First-principles data

formula & symmetry & case & theory & remark & result & observed \\
\hline
cubic potassium hexafluoromanganate(IV) & - & - & r2SCAN+U & - & elastic shear modulus 11.5 GPa; tensile modulus 29.7 GPa; Poisson's coefficient ν 0.29; mass density 3.06 g/cc; bulk modulus 23.7 GPa; universal anisotropy index A^U 0.05 & density = 2.891 g/cm³ (cubic, K2PtCl6 type, X-ray diffraction) \\
a-ITO (Sn:In = 56:44) & - & - & r2SCAN+rVV10 & a learned potential made the glass & ρ 6.724 g/cc; tensile modulus 127.335 GPa; mean cation coordination number 5.849; mean bond length 2.112 Å; formation energy per atom -1.772 eV/atom & - \\
Zn$_{17}$ZrMg & R3m & - & r²SCAN & - & E$_{form}$ -0.11 eV/atom & - \\
Be$_{2}$Si$_{2}$C$_{3}$(11-20) slab & R3m & - & r²SCAN & - & surface energy σ 2.74 J/m² & - \\
Pt$_{4}$CaSi$_{2}$ & P4$_{2}$/mnm & - & r²SCAN & - & Fermi-level DOS including spin-orbit effects 0.43 per eV per atom; cohesive energy per atom with spin-orbit coupling (SOC) 5.46 eV/atom & - \\
BaCdSe2O6 & R-3 & cell parameters taken from BaSrSe2O6 & HSE06 & - & mean NN distance 1.900 Å; ⟨d⟩ from the Cd site to its 6 NNs 2.403 Å & - \\
Ba3Sr2Al5Sn & P-6m2 & - & r²SCAN & - & orbital-resolved DOS at E$_{F}$ for Ba 5d (eV⁻¹ per Ba atom) 0.43; orbital-resolved DOS at E$_{F}$ for Sr 4d (eV⁻¹ per Sr atom) 0.24; orbital-resolved DOS at E$_{F}$ for Al 3p (eV⁻¹ per Al atom) 0.39; orbital-resolved DOS at E$_{F}$ for Sn 5s (eV⁻¹ per Sn atom) 0.005; orbital-resolved DOS at E$_{F}$ for Sn 5p (eV⁻¹ per Sn atom) 0.44 & - \\
hexagonal NiSb(10-10) grown on trigonal CaZn$_{2}$P$_{2}$(10-11) & - & - & r2SCAN+rVV10 & - & smallest cross-interface atomic separation 2.63 Å; interface dipole Δ 0.75 eV & - \\